Calculated properties

Ni₄Fe₅ (I4/mmm)
functional: r²SCAN
conventional cell volume: 203.8 Å³
number of atoms in the cell: 18
volume per atom: 11.32 Å³

wurtzite InN
functional: BEEF-vdW
unit-cell volume (Z = 2): 65.12 Å³

Y₂PbBr₄Cl₄ (C2/m)
functional: rev-vdW-DF2
cell volume: 716.1 Å³
number of formula units Z: 2

Cd4ZnTe5 (Cm)
functional: HSE06
conventional cell volume: 679.7 Å³
number of formula units Z: 2
volume per atom: 33.98 Å³

Al₃Ga₃NiCoPt₂ (Pm)
functional: LDA
volume of the unit cell: 143.1 Å³
number of formula units Z: 1
volume per atom: 14.31 Å³

CrTiN₂ (P2/m)
functional: MACE-MPA-0 (machine-learned potential)
volume of the conventional unit cell: 106.5 Å³
number of atoms in the cell: 12
volume per atom: 8.874 Å³

RhPt₂O₆ (C2/m)
functional: r2SCAN+rVV10
unit cell volume: 209.5 Å³
number of formula units Z: 2
volume per atom: 11.64 Å³

GaAuLi₂ (F4̄3m)
functional: PBEsol
cell volume: 231.7 Å³
number of atoms in the cell: 16
volume per atom: 14.48 Å³

AlNi₁₂As₃ (P4/mmm)
functional: HSEsol
volume of the unit cell (Z = 1): 171.1 Å³
volume per atom: 10.70 Å³

GeSiO₄ (Cmmm)
functional: PET-OMat-S (machine-learned potential)
conventional cell volume: 106.4 Å³
number of atoms in the cell: 12
volume per atom: 8.869 Å³

Mo₂PuLi₂O₁₀ (P1̄)
functional: r²SCAN
cell volume: 225.4 Å³
number of atoms in the cell: 15

ScB2N3 (Cmcm)
functional: rev-vdW-DF2
volume of the unit cell (Z = 4): 228.4 Å³

Mo2O (I41/amd)
functional: r²SCAN
conventional cell volume: 146.3 Å³
number of formula units Z: 4
volume per atom: 12.19 Å³

Pb₆Sr₂RaAs₆ (P3̄1m)
functional: r²SCAN
volume of the conventional unit cell: 480.5 Å³
number of atoms in the cell: 15

TaV4W5 (P4/mmm)
functional: PBEsol
unit cell volume: 146.5 Å³
number of atoms in the cell: 10

GaRhMn₂ (P4/mmm)
functional: PET-OMat-S (machine-learned potential)
volume of the conventional unit cell: 56.93 Å³
number of atoms in the cell: 4
volume per atom: 14.23 Å³

Sc3Au3Zn2Sn (Amm2)
functional: r²SCAN
cell volume V: 339.7 Å³
number of formula units Z: 2

C15 V₂Ta (Fd3̄m)
functional: RPBE
unit cell volume (24 atoms): 370.1 Å³

Ti₂₉N₃₀ (P1̄)
functional: r²SCAN
cell volume V (59 atoms): 565.8 Å³

zincblende GaSb (F4̄3m)
functional: PBE
unit cell volume (Z = 4): 239.9 Å³
volume per atom: 29.99 Å³

TiHfSr₂O₆ (Pmm2)
functional: r²SCAN
unit-cell volume: 130.2 Å³
number of atoms in the cell: 10

NbRuIrCu (Pmmm)
functional: HSE06
cell volume V (4 atoms): 56.13 Å³
volume per atom: 14.03 Å³

CdBeGeS₂O₂ (C2)
functional: SCAN0
unit cell volume: 220.1 Å³
number of formula units Z: 2

tetragonal PtS
functional: r²SCAN
volume of the unit cell (4 atoms): 74.68 Å³